First-principles data

intermetallic Zr3Cd [Pm-3m]
functional: r²SCAN
cell volume: 88.20 Å³
number of atoms in the cell: 4
volume per atom: 22.05 Å³

Hf2TaC3 [P-3m1]
functional: PET-OMAD-S (machine-learned potential)
volume of the conventional unit cell (6 atoms): 70.41 Å³

MAX-phase GaMo2C
functional: LDA
unit cell volume: 102.2 Å³
number of formula units Z: 2
volume per atom: 12.78 Å³

Yb2SO [P4/mmm]
functional: PBE
unit-cell volume: 72.40 Å³
number of atoms in the cell: 4

V2TcCo3Si2 [Pn-3m]
functional: r²SCAN
volume of the unit cell (Z = 2): 187.5 Å³
volume per atom: 11.72 Å³

intermetallic Nb3IrNi2 [P4/mmm]
functional: MS0
cell volume: 86.94 Å³
number of formula units Z: 1

lithium yttrium borohydride [P-42m]
functional: r2SCAN+rVV10
unit cell volume (Z = 1): 207.9 Å³

rock-salt caesium bromide [Fm-3m]
functional: PET-OMAD-S (machine-learned potential)
cell volume V (8 atoms): 371.4 Å³

HfTaV2S8 [P2/m]
functional: LDA
unit cell volume (12 atoms): 210.1 Å³
volume per atom: 17.51 Å³

CaCu2 [Imma]
functional: r²SCAN
unit cell volume (12 atoms): 218.3 Å³

SrGaSi (strontium gallium silicide) [P-6m2]
functional: r²SCAN
unit cell volume: 71.58 Å³
number of formula units Z: 1
volume per atom: 23.86 Å³

Ba2SmMgN3 (barium samarium magnesium nitride) [Pc]
functional: r²SCAN
volume of the unit cell (Z = 2): 278.7 Å³

intermetallic RuCuAl4 [R-3m]
functional: revTPSS
unit-cell volume (hexagonal axes, Z = 3): 291.7 Å³

ZnHg2TeS2 [Imm2]
functional: r²SCAN
volume of the conventional unit cell: 319.2 Å³
number of formula units Z: 2

K2MgBrClI2 [Immm]
functional: SevenNet-0 (machine-learned potential)
volume of the unit cell: 490.0 Å³
number of formula units Z: 2
volume per atom: 35.00 Å³

CsEr2Cu3Se5 [Cmcm]
functional: r²SCAN
volume of the unit cell: 1029 Å³
number of atoms in the cell: 44